Computed values

When γ-Ge₃N₄ is calculated with OFR2, the volume is 10.0 Å³ per atom.
We ran r2SCAN on Zn₂SnGeN₄ [Pmn2₁] (at 600 kelvin) and found that its lattice thermal conductivity is 19 W/(m K), its isotopically pure lattice thermal conductivity is 20 W/(m K), its lattice thermal conductivity in 100 nm grains is 8.7 W/(m K), its lattice thermal diffusivity is 6.3 mm²/s, its isochoric heat capacity is 3.07 MJ/(m³ K) and its heat capacity weighted anharmonic linewidth percent of frequency is 1.3.